Calculated properties

MgHf3Fe8 (R3m, #160)
functional: r2SCAN meta-GGA
Mg magnetic moment: -0.18 μB

Fe6Ga2B (P-62m, #189)
functional: r2SCAN meta-GGA
Ga magnetic moment: -0.09 μB
B magnetic moment: -0.21 μB